Task: estimate the r2SCAN+U result for Fr3VOF5 (I4mm).
Answer: sizes of spin moments (with spin-orbit coupling, V) 0.75 μB and net spin moment (with spin-orbit coupling) 1.00 μB per formula unit

Q: What does r2SCAN give for Bi6ZrO8(PO4)2 (C2)?
A: The electrons per atom (filled shells, Bi 6s) is 1.8, the band centre from the valence band top (filled shells, Bi 6s) is -7.94 eV, the electrons per atom (filled shells, Bi 6p) is 1.3, the band centre from the valence band top (filled shells, Bi 6p) is -3.31 eV, the electrons per atom (filled shells, Zr 4d) is 1.8 and the band centre from the valence band top (filled shells, Zr 4d) is -3.77 eV.

Q: What does r2SCAN give for MgGa2SnN4 (I-42m)?
A: The gap slope with pressure is 31.9 meV/GPa, the calculated gap slope with log volume is -5.20 eV, the calculated least direct gap slope with log volume is -5.20 eV and the hydrostatic bulk modulus is 163 GPa.

Task: estimate the r2SCAN+rVV10 result for aluminum(111) [Fm-3m] deposited on YGa2(0001) [P6/mmm].
Answer: work of separation 2.35 J/m², shortest distance across 2.89 Å and contact potential 0.280 eV

Q: What does r2SCAN give for Ca4CdO5 (I4/m)?
A: The electrons per atom (filled shells, Cd 4d) is 10, the band centre from the valence band top (filled shells, Cd 4d) is -6.60 eV, the electrons per atom (filled shells, O 2p) is 5.4 and the band centre from the valence band top (filled shells, O 2p) is -1.36 eV.

Task: estimate the HSE06 result for Sr2Zn3O5 (Immm).
Answer: calculated least direct gap 2.61 eV and calculated band gap with spin-orbit coupling 2.01 eV

Q: What does r2SCAN with HSE06 band edges give for the TaPd2/zinc telluride (001) contact (remark: this method failed its lab check)?
A: The electron barrier is 1.32 eV and the hole barrier is 0.64 eV.

Q: What does r2SCAN give for Rb3NpF8 (I4/mmm)?
A: The electron density of states mass is 16 m_e, the effective density of conduction states at 300 K is 1.6e+21 per cm³, the distance to the next conduction band of its spin is 0.36 eV, the distance to the conduction bottom of the other spin is 1.33 eV, the hole density of states mass is 29 m_e and the effective density of valence states at 300 K is 3.8e+21 per cm³.

Q: What does r2SCAN give for LaAg4 (I4/mmm)?
A: The field gradient Vzz (La) is -8.42 ×10²¹ V/m², the field gradient's asymmetry (La) is 0.00, the quadrupole coupling size (La) is 41.9 MHz, the highest NQR line (La) is 8.98 MHz, the field gradient Vzz (Ag) is 4.61 ×10²¹ V/m² and the field gradient's asymmetry (Ag) is 0.74.

Task: estimate the r2SCAN+U result for CrTaO4 (I41md).
Answer: largest atomic moment 2.44 μB, magnetisation 0.00 T and lead of parallel spins over the best other order -1 meV per magnetic atom

Task: estimate the r2SCAN result for YMn4Si2 (Cmmm).
Answer: plasma frequency 1.97 eV, rms Fermi velocity 2.72 ×10⁵ m/s, resistivity times mean free path 36.5 ×10⁻¹⁶ Ω m², lowest plasma frequency 0.86 eV, highest plasma frequency 2.57 eV and resistivity times mean free path along best axis 21.0 ×10⁻¹⁶ Ω m²

Q: What does r2SCAN+U+rVV10 give for VIBr (P21/m)?
A: The energy above hull is 13 meV/atom, the density is 4.84 g/cm³ and the formation energy with spin-orbit coupling is -0.967 eV/atom.

Task: estimate the r2SCAN+D3(BJ)-ATM result for neutral antisite Al on the Y sublattice in Y3AlO6 (R-3) (40-atom supercell, elemental reference states).
Answer: formation energy 3.04 eV

Task: estimate the r2SCAN result for NiIr2InB (P4/mmm).
Answer: shear modulus 81.2 GPa, Young's modulus 218 GPa, Poisson ratio 0.34, density 14.1 g/cm³, hydrostatic bulk modulus 227 GPa and universal anisotropy index 1.6

Q: What does r2SCAN with hybrid band edges give for 4H-SiC covered by amorphous Y0.6Si0.4O1.24N0.31 (remark: a learned potential made the glass)?
A: The hole barrier is 1.353 eV.

Task: estimate the HSEsol result for a (100)-oriented surface of SrRu2SiP (I4mm) (6.2 Å thick film).
Answer: calculated band gap 0.00 eV

Q: What does r2SCAN+rVV10 give for C8H6ClF3N2O4 (P-1)?
A: The hole mass (along a) is 3.6 m_e and the hole mass (at 8° from c) is 14 m_e.

Task: estimate the r2SCAN+rVV10 result for melt-quenched amorphous In14.3Sn11.1Si10.4O64.3 (remark: a learned potential made the glass).
Answer: density 5.543 g/cm³, Young's modulus 108.611 GPa, mean coordination of the cations 5.251, mean bond length 2.008 Å and formation energy -2.121 eV/atom

Q: What does r2SCAN give for RbP4N7 (Pnma)?
A: The electron Frohlich coupling is 1.63, the electron polaron binding is 156 meV, the electron polaron mass is 1.2 m_e, the hole Frohlich coupling is 2.72 and the hole polaron binding is 263 meV.

Task: estimate the r2SCAN result for TiW2 (P-3m1).
Answer: magnetic moment 0.00 μB per atom

Q: What does r2SCAN give for Sr8InGa2 (Imm2)?
A: The formation energy is -0.29 eV per atom.

Q: What does r2SCAN give for NaBiZn2F8 (Cmmm)?
A: The energy above hull is 69 meV/atom, the cohesive energy is 3.72 eV/atom, the density is 5.16 g/cm³ and the formation energy with spin-orbit coupling is -2.558 eV/atom.

Task: estimate the Boltzmann equation in PET-MAD, on a structure that the potential relaxed and DFT didn't result for MgCo2O4 (Fd-3m) (temperature: 300).
Answer: mean lattice thermal conductivity at 300 K by the Boltzmann equation in a learned potential 73.82 W/(m K), lattice thermal conductivity in its best direction at 300 K by the Boltzmann equation in a learned potential 73.82 W/(m K), lattice thermal conductivity in its worst direction at 300 K by the Boltzmann equation in a learned potential 73.82 W/(m K), ratio of the best direction's lattice thermal conductivity to the worst's at 300 K by the Boltzmann equation in a learned potential 1.00, mean lattice thermal conductivity with one isotope of each element at 300 K by the Boltzmann equation in a learned potential 74.70 W/(m K) and mean width of the phonons, as a share of their frequency, at 300 K by the Boltzmann equation in a learned potential 0.39 %

Q: What does r2SCAN give for Ca4TbO(BO3)3 (Cm) (for T = 300 K)?
A: The cubic forces at classical thermal displacements percent of harmonic is 14.